Q: What does r2SCAN+rVV10 give for Ba8Bi5I [I-4]?
A: The mean Bader basin volume (Ba) is 31.6 Å³, the mean Bader basin volume (Bi) is 58.5 Å³ and the mean Bader basin volume (I) is 52.4 Å³.